## Au$_2$InAsSe$_4$ (No. 1)
r2SCAN+rVV10 results
formation enthalpy: -0.2 eV atom⁻¹

## ScIrS$_3$ (No. 2)
DFT-r2SCAN results
formation enthalpy: -1.3 eV atom⁻¹

## weberite-type Pr$_3$NbO$_7$
DFT-r2SCAN results
formation enthalpy: -3.5 eV atom⁻¹

## AgCoF3 (C2/m)
r2SCAN+U results
formation enthalpy: -1.9 eV atom⁻¹